## Rb2UB2O7 (C2/c)
r²SCAN results
electric field gradient (EFG) Vzz at boron nuclei: 2.99 ×10²¹ V/m²
quadrupole asymmetry parameter for boron: 0.32
B quadrupolar coupling constant CQ (absolute value): 2.93 MHz
highest nuclear quadrupole resonance frequency of boron: 1.49 MHz